First-principles data

InPd3As3 (Pc, no. 7) / r2SCAN+rVV10 / unit cell volume (Z = 10) 1243 Å³